r2SCAN meta-GGA predicts that YHf2Rh2 (space group I4/mmm) has a bare conduction-electron plasma energy E_p of 3.26 eV, a lowest bare plasma energy over all polarisations of 3.18 eV, a ħω of the lowest plasmon of 12.95 eV, a total solar absorptance of an opaque surface of 47 %, a VLT (10 nm film) of 29 % and a spectral width of the indefinite-permittivity range of 0.00 eV.